Calculated properties

With r2SCAN, we obtain for BaMn$_{2}$As$_{2}$ in I4/mmm, No. 139 (temp. 300 K) a lattice thermal conductivity (a) of 4.8 W/(m K), a lattice thermal conductivity (b) of 4.8 W/(m K) and a lattice thermal conductivity (c) of 2.6 W/(m K).
Calculations on Ir$_{5}$Sn$_{7}$ in I4mm, No. 107 (temp. 600 K) with r2SCAN (remark: metallic, and in good metals electrons carry most of the heat; by r2SCAN, their part is 12 W/(m K) at 300 K; the lattice part leaves out scattering by electrons, so may be too high) yield a lattice thermal conductivity of 1.4 W/(m K), an isotopically pure lattice thermal conductivity of 1.4 W/(m K), a lattice thermal conductivity in 100 nm grains of 1.1 W/(m K), a lattice thermal diffusivity of 0.66 mm²/s, an isochoric heat capacity of 2.06 MJ/(m³ K) and a heat capacity weighted anharmonic linewidth percent of frequency of 4.7.